Calculated properties

With HSE, we obtain for orthorhombic RuTa5 (Cmmm, No. 65) a cell volume V (Z = 2) of 205.3 Å³. With r2SCAN+SOC, we obtain for hexagonal Pd2Ge (P-62m) a cell volume V of 135.2 Å³ and a number of formula units Z of 3. With PET-MAD-S 1.6 (machine-learned potential), we obtain for monoclinic Ga5N4As (Cm, No. 8) a cell volume V of 261.9 Å³ and a number of formula units Z of 2. With r²SCAN, we obtain for La2Pd6GaSi (Pmmn) a cell volume V of 397.0 Å³ and a number of formula units Z of 2. With r²SCAN, we obtain for Li2ScRuO6 (Fm-3m) a cell volume V (40 atoms) of 474.9 Å³. Calculations on orthorhombic La4P4SeS3 (Pmn2_1, No. 31) with GGA-PBEsol yield a cell volume V of 543.5 Å³, a number of atoms in the cell of 24 and a volume per atom of 22.65 Å³. Calculations on trigonal AlGa3N3Sb (P3m1, No. 156) with SG4 yield a cell volume V (8 atoms) of 116.8 Å³. With HSE12s, we obtain for tetragonal Pd4Ru3CoSi4 (I-42m, No. 121) (remark: doubtful) a cell volume V (24 atoms) of 340.0 Å³. Calculations on Mg2SeS (R3m) with r²SCAN yield a cell volume V (hexagonal axes) of 293.3 Å³ and a number of atoms in the cell of 12. Calculations on orthorhombic TiGaIn3Fe6MnO18 (Pnn2, No. 34) with r2SCAN+U yield a cell volume V of 678.0 Å³, a number of atoms in the cell of 60 and a volume per atom of 11.30 Å³. With HSE, we obtain for Cd2GeTe4 (I-42m) a cell volume V (14 atoms) of 499.8 Å³. With GGA-PBE, we obtain for cubic Ag7Mg5Gd4 (P-43m, No. 215) a cell volume V (Z = 1) of 357.6 Å³ and a volume per atom of 22.35 Å³. With rev-vdW-DF2, we obtain for rhombohedral YRbSeTe (R3m, No. 160) a cell volume V (hexagonal axes) of 399.2 Å³ and a number of atoms in the cell of 12. With GGA-PBEsol, we obtain for tetragonal SnGdN (P4/nmm, No. 129) a cell volume V of 127.2 Å³, a number of atoms in the cell of 6 and a volume per atom of 21.20 Å³. With GGA-PBE, we obtain for monoclinic ScLuSi2O7 (C2, No. 5) a cell volume V (22 atoms) of 268.9 Å³. Calculations on triclinic TcFeO3 (P-1, No. 2) with r2SCAN+U yield a cell volume V (Z = 2) of 109.2 Å³. Calculations on trigonal PbMoCSn (P3m1, No. 156) with GGA-PBEsol yield a cell volume V (Z = 1) of 81.49 Å³ and a volume per atom of 20.37 Å³. Calculations on triclinic Ag8Te3Se (P1, No. 1) with GGA-PBEsol yield a cell volume V of 256.3 Å³, a number of atoms in the cell of 12 and a volume per atom of 21.36 Å³. With r²SCAN, we obtain for GaTiN2 (P3m1) a cell volume V (80 atoms) of 836.0 Å³. Calculations on hexagonal NbTaC2 (P-6m2, No. 187) with GGA-PBEsol yield a cell volume V of 45.37 Å³, a number of atoms in the cell of 4 and a volume per atom of 11.34 Å³. With PET-OMat-S (machine-learned potential), we obtain for monoclinic AlGa2N3 (Pm, No. 6) a cell volume V (Z = 2) of 136.5 Å³. With r²SCAN, we obtain for monoclinic AlPt5Zr (C2/m, No. 12) a cell volume V (Z = 4) of 439.3 Å³. With GGA-PBE, we obtain for trigonal AlInN2 (P3m1, No. 156) a cell volume V (12 atoms) of 158.9 Å³. With HSE, we obtain for Nb2SnO6 (C2/c) a cell volume V (Z = 4) of 467.0 Å³. With r²SCAN, we obtain for orthorhombic W3Sc2O12 a cell volume V of 1250 Å³ and a number of formula units Z of 4. With LDA, we obtain for tetragonal IrBa2O4 (I4/mmm, No. 139) a cell volume V (Z = 2) of 205.1 Å³. Calculations on tetragonal Al2GaY (P4/mmm, No. 123) with MACE-MPA-0 (machine-learned potential) yield a cell volume V (4 atoms) of 77.40 Å³ and a volume per atom of 19.35 Å³. Calculations on TiB (P4/mmm) with GGA-PBEsol yield a cell volume V of 20.69 Å³, a number of formula units Z of 1 and a volume per atom of 10.34 Å³. Calculations on trigonal Ag3KSe2 (P-3m1, No. 164) with GGA-PBEsol yield a cell volume V of 169.5 Å³, a number of atoms in the cell of 6 and a volume per atom of 28.26 Å³. Calculations on orthorhombic MnBaGeS4 (Fdd2, No. 43) with r2SCAN+rVV10 yield a cell volume V of 5750 Å³ and a number of formula units Z of 32. Calculations on monoclinic NaGeOsO5 (C2/c, No. 15) with r²SCAN yield a cell volume V of 387.8 Å³ and a number of atoms in the cell of 32. With PET-OMAD-S (machine-learned potential), we obtain for trigonal ZnBe3Se4 (P3m1, No. 156) a cell volume V of 146.1 Å³ and a number of formula units Z of 1.